Computed values

crystal & symmetry & theory & result \\
\hline
NbMnGa & P6$_3$/mmc & DFT-PBEsol & unit cell volume 86.43 Å³; number of atoms in the cell 6; volume per atom 14.40 Å³ \\
Mg$_2$Al$_2$S$_3$Te$_2$ & P$\bar{3}$m1 & HSE06+D3 & volume of the conventional unit cell (9 atoms) 215.4 Å³ \\